r²SCAN predicts that orthorhombic MnCuGe in Cmcm, No. 63 has a ρ of 7.64 g/cm^3, an E_coh of 3.73 eV per atom and a density of states at the Fermi level of 0.41 per eV per atom.